First-principles data

[a dielectric-dependent hybrid + SOC] NaTaO₃/NaNbₓSb₁₋ₓO₃ (x = 0.75) heterojunction (substrate: SrTiO₃(001)): barrier height for holes going from the first layer to the second layer = -0.068 eV, theoretical Eg(first layer) = 4.452 eV, theoretical Eg(second layer) = 3.746 eV
[r2SCAN+rVV10] orthorhombic Cs1 K1 Pt1 Se2 [Imm2, orthorhombic]: number of electrons in occupied 5p states per Cs atom = 6.0, normalized first moment of the occupied Cs 5p projected density of states about the VBM = -8.84 eV, number of electrons in occupied 3p states per K atom = 6.0, normalized first moment of the occupied K 3p projected density of states about the VBM = -14.66 eV, number of electrons in occupied 5d states per Pt atom = 8.8, normalized first moment of the occupied Pt 5d projected density of states about the VBM = -2.60 eV
[DFT (r2SCAN)] Y2Cr3Sn5 [Cmcm]: density ρ = 6.87 g/cm^3, signed distance to the hull of all other phases (positive above) = 26 meV atom⁻¹, cohesive energy per atom = 3.86 eV atom⁻¹, total DOS at the Fermi energy = 0.37 per eV per atom
[DFT (r2SCAN)] orthorhombic Ca1 Pt1 Sr1 Zn1 [Amm2, orthorhombic]: density of states at the Fermi energy including spin-orbit interaction = 0.56 per eV per atom
[DFT (r2SCAN)] cubic Ir2 Si1 [Fm3̄m, cubic]: cell volume per atom = 14.7 A^3/atom
[r2SCAN+U shifted to the HSE06 gap] rhombohedral Bi1 Ni2 O6 Sc1 [R3, rhombohedral]: theoretical absorption onset relative to the band gap = 0.29 eV, optical absorption edge at 10 μm⁻¹ (direct transitions only) = 3.19 eV, α at 589 nm (direct transitions only) = 0.00 per μm, ideal solar cell efficiency for a 0.5 μm thick absorber with direct absorption only = 8.4 %
[DFT (r2SCAN)] tetragonal Ba5 Pd2 Sn1 [I4/mcm, tetragonal]: total ms (with SOC) = 0.46 μB per formula unit
[r2SCAN+rVV10] K3SbSe4 [R3c]: rigidity modulus = 6 GPa, modulus of elasticity in tension = 17 GPa
[DFT (r2SCAN)] schaurteite (Ca₃Ge(SO₄)₂(OH)₆·3H₂O): CBM effective mass = 0.55 m_e
[DFT (r2SCAN)] tetragonal Ba4 Sr1 Zn5 [P4/mmm, tetragonal]: Drude plasma energy ħΩ_p = 4.16 eV, root mean square (RMS) electron velocity on the Fermi surface = 5.60 ×10⁵ m/s, figure of merit ρ0λ = 16.9 ×10⁻¹⁶ Ω m², lowest free-carrier plasma energy = 3.66 eV, plasma frequency along the direction where it is highest = 4.39 eV, product of resistivity and electron mean free path along the most favourable axis = 14.6 ×10⁻¹⁶ Ω m²
[SevenNet-0 (machine-learned potential)] monoclinic C1 Ge7 [Cm, monoclinic] (remark: doubtful: it relaxed to a cell whose proportions differ from the given one's by over 8%): elastic-constant Debye temperature TD = 234.8 K
[DFT (r2SCAN)] orthorhombic Cd1 Cu2 Ge1 Se4 [Pmn2₁, orthorhombic]: energy spacing of the two uppermost valence bands = 0.01 eV
[r2SCAN+rVV10] monoclinic Br2 Se2 U1 [C2/m, monoclinic]: number of electrons in occupied 6d states per U atom = 2.3, number of electrons in occupied 5f states per U atom = 2.9, normalized first moment of the occupied U 5f projected density of states about the VBM = -0.49 eV, number of electrons in occupied 4p states per Se atom = 4.1, normalized first moment of the occupied Se 4p projected density of states about the VBM = -2.55 eV, number of electrons in occupied 4p states per Br atom = 5.2
[DFT (r2SCAN)] cubic Ba4 F1 O3 [Pm3̄m, cubic]: number of electrons in occupied 5p states per Ba atom = 5.8, centre of gravity of the occupied Ba 5p states with respect to the Fermi energy = -14.26 eV, number of electrons in occupied 2p states per O atom = 5.3, centre of gravity of the occupied O 2p states with respect to the Fermi energy = -3.86 eV, number of electrons in occupied 2p states per F atom = 5.6, centre of gravity of the occupied F 2p states with respect to the Fermi energy = -8.42 eV
[DFT (r2SCAN)] rhombohedral Be1 Se1 Te3 Zn3 [R3m, rhombohedral]: static dielectric constant κ = 10.7
[DFT (r2SCAN)] BaMgRu2Ge2 [P4mm]: cell volume per atom = 22.0 A^3/atom
[OFR2] trigonal F6 Li2 W1 [P3̄1c, trigonal] (remark: doubtful: it includes the strain energy of another functional's geometry): E − E(P3̄1m order, 67% unlike pairs) = 43.21 meV atom⁻¹
[DFT (r2SCAN)] alpha-SrSi₂: rigidity modulus = 35.0 GPa, modulus of elasticity in tension = 88.6 GPa, ν = 0.27, density ρ = 3.41 g/cm^3, bulk modulus of elasticity = 63.3 GPa, universal elastic anisotropy index = 0.89; vs lab value: density = 3.35 g/cm³ (cubic), bulk modulus = 50.3 GPa (SrSi2 type)
[HSE06 + SOC] TlI-type SnS: Seebeck coefficient at zero doping and 300 K with 1/τ(E) ∝ DOS(E) = 414 uV/K, Seebeck coefficient at zero doping and 600 K with 1/τ(E) ∝ DOS(E) = 134 uV/K, Seebeck coefficient at zero doping and 900 K with 1/τ(E) ∝ DOS(E) = 31 uV/K
[AMSET (on r2SCAN's bands)] Ba2PN3 [Cmce], wavelength: 248, thickness: 2000, diameter: 50, bias: 3, gap: HSE06, bands: semilocal: μe in the photodiode = 16.0 cm² V⁻¹ s⁻¹, hole mobility in the photodiode = 6.9 cm² V⁻¹ s⁻¹
[HSE06 + SOC] orthorhombic Ga1 In1 S3 [Cmc2₁, orthorhombic], positive charge carriers (holes): peak relaxation-time-normalized power factor at 300 K = 22 ×10¹⁰ W/(m K² s), peak relaxation-time-normalized power factor at 600 K = 46 ×10¹⁰ W/(m K² s), peak relaxation-time-normalized power factor at 900 K = 65 ×10¹⁰ W/(m K² s)
[DFT (PBEsol)] trigonal Ag1 Al3 Ge2 La3 [P31m, trigonal], neutral aluminum monovacancy (V_Al), periodic cell with 27 atoms: mean density of states in a window of roughly ±0.4 eV centred on EF = 0.493 states/eV per atom
[r2SCAN+rVV10] rhombohedral Ca1 Ga1 Rh1 Sr1 [R3m, rhombohedral]: hyperbolic bandwidth = 0.00 eV, average interband ε₂ between 800 and 2500 nm = 22
[DFT (PBEsol)] orthorhombic Mg8 O32 S7 Te1 [Cmm2, orthorhombic]: rigidity modulus = 46 GPa, modulus of elasticity in tension = 111 GPa
[DFT (PBEsol)] hexagonal Fe3 Ga1 Si2 [P6/mmm, hexagonal]: bulk modulus B0 = 179 GPa
[HSE06 + SOC] CdTe/Hg0.4375Cd0.5625Te on CdTe(001): barrier height for electrons going from the first layer to the second layer = -0.526 eV, barrier height for holes going from the first layer to the second layer = -0.225 eV, theoretical Eg(first layer) = 1.266 eV, theoretical Eg(second layer) = 0.516 eV
[r2SCAN+rVV10] Sm6NiBr10 [P-1]: CBM effective mass = 0.72 m_e
[DFT (r2SCAN)] triclinic Fe1 Li1 O7 P2(001) surface [P1̄, triclinic]: specific surface energy = 0.46 J/m²
[DFT (r2SCAN)] Ta2C on Ga2AsP(001): specific interface energy γi = 1.17 J/m²
[DFT (r2SCAN)] CaAl2Si2 [P-3m1] (remark: metallic, and in good metals electrons carry most of the heat): Pugh's ratio B/G = 1.42, longitudinal sound velocity vL = 7.39 km s⁻¹, shear sound velocity = 4.46 km s⁻¹, mean sound speed = 4.93 km s⁻¹, θD = 531 K, minimum phonon thermal conductivity = 1.2 W/(m K); vs lab value: Debye temperature = 390 K (CaAl2Si2 type, calorimetric, relaxation calorimetry)
[r2SCAN+rVV10] monoclinic Br8 Cs1 Cu2 V1 [C2/m, monoclinic]: DOS spin polarization at EF = 100 %
[r2SCAN+rVV10] Cu(001) on YVO4(110) (zircon structure): metal–substrate distance = 1.72 Å